First-principles data

formula, symmetry, functional, remark, result
trigonal AlSn3SbI8Cl4, "P-3, trigonal", r2SCAN meta-GGA, -, crystallographic density Dx 3.99 g/cm^3; formation energy with respect to competing phases 38 meV per atom; cohesive energy per atom 2.65 eV atom⁻¹
Ca3Sn2O7, Cmcm, r2SCAN meta-GGA, -, crystallographic density Dx 4.95 g/cm^3
a-Ge8Se61S31, -, r2SCAN+rVV10, a learned potential made the glass, mass density ρm 3.59 g/cm^3
amorphous 45.4ZrO2-25.8HfO2-25.8TiO2-3.1Ta2O5 (mol%), -, r2SCAN+rVV10, a learned potential made the glass, mass density ρm 6.29 g/cm^3
CuTi10N8, P1, r2SCAN meta-GGA, -, crystallographic density Dx 5.44 g/cm^3; cohesive energy per atom 6.25 eV atom⁻¹; DOS at EF 0.424 per eV per atom
orthorhombic Sc6Ti20WC26, "Imm2, orthorhombic", r2SCAN meta-GGA, -, crystallographic density Dx 5.00 g/cm^3; formation energy with respect to competing phases 42 meV per atom; cohesive energy per atom 6.96 eV atom⁻¹; DOS at EF 0.12 per eV per atom
rhombohedral NaZr6C2, "R-3m, rhombohedral", r2SCAN meta-GGA, -, crystallographic density Dx 5.38 g/cm^3; formation energy with respect to competing phases 66 meV per atom; cohesive energy per atom 6.03 eV atom⁻¹; DOS at EF 0.47 per eV per atom
PdCrSe3, P-31m, r2SCAN+rVV10, -, crystallographic density Dx 6.59 g/cm^3; formation energy with respect to competing phases 91 meV per atom; cohesive energy per atom 3.76 eV atom⁻¹; DOS at EF 0.52 per eV per atom